According to r2SCAN, BaMg3Sn3 in P2_1/m, no. 11 has an E_hull of 103 meV per atom, a cohesive energy per atom of 2.79 eV per atom, a DOS(E_F) of 0.19 per eV per atom, a band value of the electronic specific heat coefficient of 3.08 mJ/(mol K²), a theoretical density of 4.50 g/cm3 and a spin-orbit-corrected formation energy per atom of -0.372 eV per atom.
At the PBEsol+DMFT level, La3Ni2N6 in I4/mmm, no. 139 (remark: not the ground state) shows a Sommerfeld parameter γ of 13.30 mJ/(mol K²).
According to r2SCAN, Ca3NF3 in Pm-3m, no. 221 has a constant-volume heat capacity (Cv, 50 K) of 21.7 J/(mol K), a constant-volume heat capacity (Cv, 100 K) of 73.5 J/(mol K), a constant-volume heat capacity (Cv, 200 K) of 131.6 J/(mol K), a constant-volume heat capacity (Cv, 298 K) of 151.9 J/(mol K), a constant-volume heat capacity (Cv, 600 K) of 168.7 J/(mol K) and a constant-volume heat capacity (Cv, 1000 K) of 172.2 J/(mol K).
According to PBEsol+DMFT, VFe2Rh in I4/mmm, no. 139 has a Sommerfeld parameter γ of 24.356 mJ/(mol K²).
According to PBEsol, harmonic, at constant volume, V3N2 in Pmn2_1, no. 31 has a harmonic lattice specific heat at 298 K computed with the PBEsol functional of 91.0 J/(mol K).
According to r2SCAN, CuMgO2 in Cmmm, no. 65 has an E_hull of 132 meV per atom, a cohesive energy per atom of 4.56 eV per atom, a DOS(E_F) of 0.26 per eV per atom, a band value of the electronic specific heat coefficient of 2.48 mJ/(mol K²) and a theoretical density of 4.78 g/cm3.
At the r2SCAN level, hexagonal manganese monoarsenide (MnAs) shows a constant-volume heat capacity (Cv, 50 K) of 13.6 J/(mol K), a constant-volume heat capacity (Cv, 100 K) of 32.2 J/(mol K), a constant-volume heat capacity (Cv, 200 K) of 44.2 J/(mol K), a constant-volume heat capacity (Cv, 298 K) of 47.2 J/(mol K), a constant-volume heat capacity (Cv, 600 K) of 49.2 J/(mol K) and a constant-volume heat capacity (Cv, 1000 K) of 49.6 J/(mol K). Experiment gives MnAs (P63/mmc) a heat capacity of 70.2 J/(mol K) (298.15 K).
According to PBEsol+DMFT, a (001) slab of TaNbGe in Pnma, no. 62 (4.2 Å slab) has a Sommerfeld parameter γ of 4.293 mJ/(mol K²).
At the r2SCAN level, a-Ni75P15Mo10 (remark: a learned potential made the glass) shows a vibrational entropy at 300 K of 3.51 k_B per atom and a zero-point energy (ZPE) of 38.6 meV per atom.
According to r2SCAN, Sr2Cu2Ga in C2/c, no. 15 has an E_hull of 54 meV per atom, a cohesive energy per atom of 3.03 eV per atom, a DOS(E_F) of 0.56 per eV per atom, a band value of the electronic specific heat coefficient of 6.55 mJ/(mol K²) and a theoretical density of 5.12 g/cm3.
At the r2SCAN, harmonic level, Y3BiO7 in Cmcm, no. 63 shows an ω_upper/ω_lower of the lowest phonon gap (r2SCAN, 1 if none) of 1, a phonon zero-point energy computed with the r2SCAN functional of 59.1 meV per atom and a lattice vibrational entropy (r2SCAN, T = 298 K) of 236 J/(mol K).
According to r2SCAN, Nb2MoZn in P4/mmm, no. 123 has an E_hull of 72 meV per atom, a cohesive energy per atom of 5.08 eV per atom, a DOS(E_F) of 0.40 per eV per atom, a band value of the electronic specific heat coefficient of 3.72 mJ/(mol K²) and a theoretical density of 8.79 g/cm3.
At the r2SCAN level, Y5Rh2Sn in I4/mcm shows an E_hull of 33 meV per atom, a cohesive energy per atom of 5.09 eV per atom, a DOS(E_F) of 0.91 per eV per atom, a band value of the electronic specific heat coefficient of 17.28 mJ/(mol K²), a theoretical density of 6.29 g/cm3 and a spin-orbit-corrected formation energy per atom of -0.746 eV per atom.
At the r2SCAN level, ordered LaNiAs0.5P0.5 in P-6m2, no. 187 shows an E_hull of 30 meV per atom, a cohesive energy per atom of 5.12 eV per atom, a DOS(E_F) of 0.35 per eV per atom, a band value of the electronic specific heat coefficient of 2.49 mJ/(mol K²) and a theoretical density of 6.98 g/cm3.
According to r2SCAN, ScTiFe2 in P4/mmm, no. 123 has an E_hull of 138 meV per atom, a cohesive energy per atom of 4.56 eV per atom, a DOS(E_F) of 0.98 per eV per atom, a band value of the electronic specific heat coefficient of 9.24 mJ/(mol K²) and a theoretical density of 5.52 g/cm3.
At the PBEsol+DMFT level, L12 TaRh3 in Pm-3m, no. 221 shows a Sommerfeld parameter γ of 5.308 mJ/(mol K²).
According to PBEsol+DMFT, a (110) slab of TiFe2In in P4/mmm, no. 123 (8.5 Å slab) has a Sommerfeld parameter γ of 52.52 mJ/(mol K²).
At the r2SCAN+U level, alpha-chromic phosphate (CrPO4) shows a vibrational entropy at 50 K of 2.4 J/(mol K), a vibrational entropy at 100 K of 13.2 J/(mol K), a vibrational entropy at 200 K of 45.6 J/(mol K), a vibrational entropy at 298 K of 78.0 J/(mol K), a vibrational entropy at 600 K of 156.6 J/(mol K) and a vibrational entropy at 1000 K of 225.6 J/(mol K).
At the r2SCAN level, U2RuC2 in I4/mmm, no. 139 shows a constant-volume heat capacity (Cv, 50 K) of 33.0 J/(mol K), a constant-volume heat capacity (Cv, 100 K) of 63.0 J/(mol K), a constant-volume heat capacity (Cv, 200 K) of 93.0 J/(mol K), a constant-volume heat capacity (Cv, 298 K) of 107.0 J/(mol K), a constant-volume heat capacity (Cv, 600 K) of 119.5 J/(mol K) and a constant-volume heat capacity (Cv, 1000 K) of 123.0 J/(mol K).
According to PBEsol, NiSc in Pm-3m, no. 221 has a mean coefficient of linear thermal expansion at T = 300 K of 12.22 ppm/°C, a Grüneisen constant γ at 300 K of 1.667, a molar heat capacity at constant pressure and 300 K of 49.02 J/(mol K) and an entropy at 298.15 K of 68.78 J/(mol K).
At the r2SCAN level, ordered Ba0.5Ca0.5SeO4 in R-3, no. 148 shows a constant-volume heat capacity (Cv, 50 K) of 30.6 J/(mol K), a constant-volume heat capacity (Cv, 100 K) of 60.0 J/(mol K), a constant-volume heat capacity (Cv, 200 K) of 93.0 J/(mol K), a constant-volume heat capacity (Cv, 298 K) of 111.6 J/(mol K), a constant-volume heat capacity (Cv, 600 K) of 136.2 J/(mol K) and a constant-volume heat capacity (Cv, 1000 K) of 144.0 J/(mol K).
At the r2SCAN+rVV10 level, V7S12 in C2/m, no. 12 shows an E_hull of 33 meV per atom, a cohesive energy per atom of 4.90 eV per atom, a DOS(E_F) of 0.32 per eV per atom, a band value of the electronic specific heat coefficient of 14.4 mJ/(mol K²) and a theoretical density of 3.89 g/cm3.
According to r2SCAN, Zr3Mn2 in C2/c, no. 15 has an E_hull of 103 meV per atom, a cohesive energy per atom of 4.71 eV per atom, a DOS(E_F) of 0.98 per eV per atom, a band value of the electronic specific heat coefficient of 11.50 mJ/(mol K²) and a theoretical density of 6.41 g/cm3.
According to PBEsol+DMFT, Sc2Pd3In2 in R-3m, no. 166 has a Sommerfeld parameter γ of 6.384 mJ/(mol K²).